First-principles data

crystal & symmetry & method & result \\
\hline
FeMnSi & P3m1 & r²SCAN & E above hull 133 meV atom⁻¹; cohesion energy 4.41 eV per atom; D(EF) 0.32 per eV per atom; Sommerfeld constant without mass enhancement 2.28 mJ/(mol K²); density ρ 7.21 g cm⁻³ \\
Mo3W & R-3m & r²SCAN & E above hull 4 meV atom⁻¹; cohesion energy 6.21 eV per atom; D(EF) 0.50 per eV per atom; Sommerfeld constant without mass enhancement 4.76 mJ/(mol K²); density ρ 12.46 g cm⁻³; ΔHf (incl. SOC) 0.005 eV per atom \\
RuNb7 & I4/mmm & r²SCAN & E above hull 0.0 meV atom⁻¹; cohesion energy 6.56 eV per atom; D(EF) 0.77 per eV per atom; Sommerfeld constant without mass enhancement 14.56 mJ/(mol K²); density ρ 9.00 g cm⁻³ \\
SnAl3Ag12 & P4/mmm & r²SCAN & E above hull 58 meV atom⁻¹; cohesion energy 3.03 eV per atom; D(EF) 0.31 per eV per atom; Sommerfeld constant without mass enhancement 11.7 mJ/(mol K²); density ρ 9.01 g cm⁻³; ΔHf (incl. SOC) -0.001 eV per atom \\
Al2Ni2Y & P4/nmm & r²SCAN & E above hull 56 meV atom⁻¹; cohesion energy 4.71 eV per atom; D(EF) 0.74 per eV per atom; Sommerfeld constant without mass enhancement 8.70 mJ/(mol K²); density ρ 5.32 g cm⁻³ \\
Pt4La3Ca3 & Amm2 & r²SCAN & E above hull 34 meV atom⁻¹; cohesion energy 5.07 eV per atom; D(EF) 0.73 per eV per atom; Sommerfeld constant without mass enhancement 17.2 mJ/(mol K²); density ρ 8.35 g cm⁻³; ΔHf (incl. SOC) -0.959 eV per atom \\
Co3Sc2Ge5 & Cmc21 & r²SCAN & E above hull 22 meV atom⁻¹; cohesion energy 4.59 eV per atom; D(EF) 0.45 per eV per atom; Sommerfeld constant without mass enhancement 10.6 mJ/(mol K²); density ρ 7.09 g cm⁻³ \\
La4SiSI2 & P2/m & r2SCAN+rVV10 & E above hull 3 meV atom⁻¹; cohesion energy 5.02 eV per atom; D(EF) 0.39 per eV per atom; Sommerfeld constant without mass enhancement 7.36 mJ/(mol K²); density ρ 5.77 g cm⁻³; ΔHf (incl. SOC) -1.547 eV per atom \\